Computed values

FeTi2Ga2 (P4/mbm), -3% biaxial strain in the (001) plane by PBEsol+DMFT -> Sommerfeld constant 20.025 mJ/(mol K²)
HfZrNb2Si2 (I4mm) by PBEsol+DMFT -> Sommerfeld constant 7.242 mJ/(mol K²)
Sc5Co4Ga (P4/mmm), (101) surface, 9.2 Å film by PBEsol+DMFT -> Sommerfeld constant 38.81 mJ/(mol K²)
PdPt2AgO6 (Cmmm) by PBEsol+DMFT -> Sommerfeld constant 13.93 mJ/(mol K²)
V2Mo3 (R-3m) by PBEsol+DMFT -> Sommerfeld constant 8.730 mJ/(mol K²)
Ni9AlSn2 (P4/mmm) by PBEsol+DMFT -> Sommerfeld constant 44.12 mJ/(mol K²)
TiHf2V (F-43m) by PBEsol+DMFT -> Sommerfeld constant 40.16 mJ/(mol K²)
FeSc2Si2 (Immm) by PBEsol+DMFT -> Sommerfeld constant 10.030 mJ/(mol K²)
Fe5Co2Ni (F222) by PBEsol+DMFT -> Sommerfeld constant 110.72 mJ/(mol K²)
MnP-type vanadium monosulfide (VS), -0.5% biaxial strain in the (001) plane by PBEsol+DMFT -> Sommerfeld constant 6.956 mJ/(mol K²)
ZrRuAu2 (P4/mmm) by PBEsol+DMFT -> Sommerfeld constant 1.472 mJ/(mol K²)
Fe5S6 (P-31c) by PBEsol+DMFT -> Sommerfeld constant 33.40 mJ/(mol K²)